{"formula": "TiTaRe2", "sg": "R-3m, No. 166", "xc": "Meep, on r2SCAN", "WGP extinction ratio at λ = 365 nm [dB]": 54.5, "WGP transmittance T at λ = 365 nm [%]": 57}